First-principles data

We ran r2SCAN on arsenopyrite-type OsAsS and found that its volume of the unit cell (12 atoms) is 196.8 Å³ and its volume per atom is 16.40 Å³.
When SnGe3C6 [#119] is calculated with r2SCAN, the unit cell volume (20 atoms) is 229.8 Å³.
When C20H19NO4 [P-1] is calculated with rVV10, the volume of the unit cell (88 atoms) is 822.1 Å³.
We ran WC on cubic barium fluoride [#225] and found that its cell volume is 233.7 Å³ and its number of atoms in the cell is 12.
We ran r²SCAN+U on MoAl3O6 [#33] and found that its unit cell volume is 405.2 Å³, its number of atoms in the cell is 40 and its volume per atom is 10.13 Å³.
When Ag2LaSi2 [#139] is calculated with SOGGA11, the cell volume (Z = 2) is 206.1 Å³.
When spinel MgSc2S4 is calculated with PBEsol, the unit cell volume (56 atoms) is 1183 Å³ and the volume per atom is 21.12 Å³.
When Ag3AsS4 (silver thioarsenate) [#31] is calculated with r2SCAN, the unit cell volume is 361.3 Å³ and the number of atoms in the cell is 16.